Calculated properties

orthorhombic AgBiSeF2 (space group Cmcm) by r2SCAN meta-GGA -> slope of E_g versus pressure -1.8 meV/GPa, calculated dE_g/d ln V 0.06 eV, calculated direct band gap deformation potential ∂E_g,dir/∂ln V -0.20 eV, bulk modulus of elasticity 35.4 GPa
hexagonal Ba3SbBO3 (space group P63/mmc) by r2SCAN+rVV10 -> slope of E_g versus pressure -46.8 meV/GPa, calculated dE_g/d ln V 2.28 eV, calculated direct band gap deformation potential ∂E_g,dir/∂ln V 1.35 eV, bulk modulus of elasticity 48.6 GPa
monoclinic BaBi2S4 (space group Cc) by r2SCAN+rVV10 -> slope of E_g versus pressure 16.3 meV/GPa, calculated dE_g/d ln V -0.46 eV, calculated direct band gap deformation potential ∂E_g,dir/∂ln V -0.45 eV, bulk modulus of elasticity 27.9 GPa
K3B6O10Br (space group R3m) by r2SCAN meta-GGA -> slope of E_g versus pressure 52.5 meV/GPa, calculated dE_g/d ln V -2.89 eV, calculated direct band gap deformation potential ∂E_g,dir/∂ln V -2.89 eV, bulk modulus of elasticity 55.0 GPa